Computed values

Ge2ICl7 (space group Cm) / rev-vdW-DF2 / cell volume V (20 atoms): 634.2 Å³
HfSi2C3 (space group Imm2) / r2SCAN / cell volume V (Z = 2): 143.9 Å³
Sc6Sb2PS3 (space group C2/m) / r2SCAN / cell volume V: 490.4 Å³ / number of atoms in the cell: 24
orthorhombic Ti2Pt3 intermetallic (space group No. 63) / MACE-MPA-0 (machine-learned potential) / cell volume V: 316.6 Å³ / number of atoms in the cell: 20
monoclinic MnMgOS (space group No. 8) / PBE / cell volume V: 127.1 Å³ / number of atoms in the cell: 8 / volume per atom: 15.89 Å³
AgBeSb (space group P63mc) / PBEsol / cell volume V (6 atoms): 114.9 Å³
cubic calcium gold antimonide (Ca2AuSb) (space group No. 225) / r2SCAN / cell volume V: 420.2 Å³ / number of atoms in the cell: 16
orthorhombic strontium yttrium manganese oxide (Sr2YMnO5) (space group No. 63) / r2SCAN+U / cell volume V: 543.6 Å³ / number of formula units Z: 4
rhombohedral calcium magnesium bromide (CaMg3Br8) (space group No. 166) / r2SCAN+rVV10 / cell volume V (hexagonal axes): 1009 Å³ / number of atoms in the cell: 36
hexagonal Hf4AuC2As (space group No. 187) / PBEsol / cell volume V: 125.8 Å³ / number of atoms in the cell: 8
MgZnSe2 (space group P3m1) / revTPSS / cell volume V: 98.12 Å³ / number of formula units Z: 1
NbW (space group Pm-3m) / PBE / cell volume V: 33.88 Å³ / number of formula units Z: 1
tetragonal sodium gallium silicide (NaGaSi) (space group No. 129) / r2SCAN / cell volume V: 124.3 Å³ / number of atoms in the cell: 6
ZnBe3Te4 (space group P-43m) / HSE06 / cell volume V: 191.6 Å³ / number of formula units Z: 1
tetragonal lanthanum platinum beryllium carbide (LaPt2Be2C) (space group No. 139) / r2SCAN / cell volume V: 178.0 Å³ / number of formula units Z: 2
trigonal K2PtC6N6 (space group No. 162) / PBEsol / cell volume V: 318.1 Å³ / number of atoms in the cell: 15
Hf2VTe2 (space group I4/mmm) / r2SCAN+rVV10 / cell volume V: 234.7 Å³ / number of atoms in the cell: 10 / volume per atom: 23.47 Å³
tetragonal radium zinc phosphide (RaZn2P2) (space group No. 139) / r2SCAN / cell volume V: 221.3 Å³ / number of formula units Z: 2
SnGe (space group F-43m) / PBEsol / cell volume V: 228.0 Å³ / number of formula units Z: 4
Pb3Nb2HfO9 (space group P-3m1) / MACE-MPA-0 (machine-learned potential) / cell volume V: 211.6 Å³ / number of formula units Z: 1 / volume per atom: 14.11 Å³
orthorhombic lanthanum iridium silicide (La2Ir3Si2) (space group No. 38) / PBE / cell volume V (28 atoms): 568.1 Å³
tetragonal calcium gold silicide (CaAu2Si2) (space group No. 139) / r2SCAN / cell volume V (10 atoms): 188.7 Å³
tetragonal rubidium bismuth bromide (Rb4BiBr3) (space group No. 142) / r2SCAN+rVV10 / cell volume V: 5261 Å³ / number of atoms in the cell: 128 / volume per atom: 41.10 Å³
NiAl2 (space group P-3m1) / EAM (force field) (remark: doubtful: it relaxed to a cell whose proportions differ from the given one's by over 8%) / cell volume V (3 atoms): 44.54 Å³ / volume per atom: 14.85 Å³
tetragonal lithium cadmium oxide (Li6CdO4) (space group No. 137) / MACE-MPA-0 (machine-learned potential) / cell volume V: 224.7 Å³ / number of formula units Z: 2
monoclinic ruthenium palladium nickel germanide (RuPdNi2Ge4) (space group No. 6) / r2SCAN / cell volume V: 115.4 Å³ / number of atoms in the cell: 8 / volume per atom: 14.42 Å³
monoclinic rubidium potassium copper phosphide (RbKCuP) (space group No. 11) / PBEsol / cell volume V: 214.4 Å³ / number of atoms in the cell: 8
monoclinic zinc tungsten oxide (ZnWO3) (space group No. 12) / r2SCAN / cell volume V (20 atoms): 225.8 Å³
hexagonal Ni3As2Se (space group No. 194) / r2SCAN / cell volume V (Z = 2): 173.8 Å³ / volume per atom: 14.48 Å³
monoclinic Al2Te4O11 (space group No. 14) / r2SCANh / cell volume V (Z = 2): 484.5 Å³
monoclinic NiAuSn6Bi2 intermetallic (space group No. 5) / MACE-MPA-0 (machine-learned potential) / cell volume V (Z = 2): 518.9 Å³ / volume per atom: 25.95 Å³
IrPdSi (space group F-43m) / r2SCAN / cell volume V (Z = 4): 178.9 Å³ / volume per atom: 14.91 Å³